First-principles data

Within Boltzmann equation in PET-MAD, on a structure that the potential relaxed and DFT didn't, HgIn2Te4 (Pmn21) (temperature: 300) is found to have a MLIP-BTE ⟨κ_lat⟩ at 300 K of 1.60 W/(m·K), a κph at 300 K along the most thermally conductive direction, from the BTE using a machine learning potential (MLP) of 1.89 W/(m·K), a lowest directional lattice thermal conductivity at 300 K from the Boltzmann transport equation with a machine-learning interatomic potential of 1.17 W/(m·K), an anisotropy factor κ_lat(max)/κ_lat(min) at T = 300 K from the BTE with MLIP force constants of 1.62, an orientation-averaged phonon thermal conductivity at 300 K excluding phonon-isotope scattering (BTE with MLIP force constants) of 1.61 W/(m·K) and a mean relative phonon linewidth at 300 K (BTE, machine-learning potential) of 1.46 %.
Hole transport in V2Mo2O11 (R-3m, #166) was studied in HSE06 + SOC, where its highest power factor normalised by the relaxation time at 300 K equals 22 ×10¹⁰ W/(m K² s), its highest power factor normalised by the relaxation time at 600 K equals 33 ×10¹⁰ W/(m K² s) and its highest power factor normalised by the relaxation time at 900 K equals 36 ×10¹⁰ W/(m K² s).
Within DFT (PBEsol), CsPdTe (Pnma) is found to have a shear modulus μ of 9 GPa and a Young modulus of 23 GPa.
CdZn4S2Se3 (I-4m2, #119) was studied in hybrid DFT (HSE06), where its atomic volume equals 22.9 Å³ per atom.
Within HSE06 + SOC, AgBiSeS (P6_3mc, #186) is found to have an intrinsic conductivity per unit relaxation time (σ/τ) at T = 600 K of 0.0036 ×10¹⁸ per Ω m s and an intrinsic conductivity per unit relaxation time (σ/τ) at T = 900 K of 0.096 ×10¹⁸ per Ω m s.
HfFeCo2 (R-3m, #166) was studied in DFT (r2SCAN), where its DOS(EF) equals 0.84 per eV per atom.
Within DFT (r2SCAN), NiPd3Pt4 (C2/m, #12) is found to have an atomic volume of 14.7 Å³ per atom.
AgFe2IO6 (R3) was studied in DFT (r2SCAN), where its net magnetic moment μ equals 0.00 μB per atom.
V4AlC2 (Cmcm, #63) was studied in DFT (r2SCAN), where its imaginary part of the interband dielectric function at 3 eV equals 16 and its imaginary part of the interband dielectric function at 5 eV equals 11.
Within hybrid DFT (HSE06), Ti3Ru3Ir2RhAl3 (Imm2, #44) is found to have an atomic volume of 13.7 Å³ per atom.
Fe4IrGa (P4/mmm) was studied in DFT (r2SCAN), where its ratio of absorption cross-section to particle volume for a small sphere suspended in water at wavelengths of 400 to 700 nm equals 13 μm²/μm³ and its ratio of absorption cross-section to particle volume for a small sphere suspended in water at wavelengths of 700 to 1350 nm equals 4.7 μm²/μm³.
Within DFT (r2SCAN), a neutral Ta vacancy (V_Ta) in wolframite-type GaTaO4 (Ta-rich chemical potentials) is found to have a defect formation energy (no ionic relaxation) of 18.91 eV and a ΔM_tot of 1 μ_B.